DFT results

Formula & Space group & Functional & Lowest zone-centre optic mode frequency (negative when imaginary) [cm-1] \\
\hline
Be2CuScTe4 & I-42m & SevenNet-l3i5 (machine-learned potential) & 60.01 \\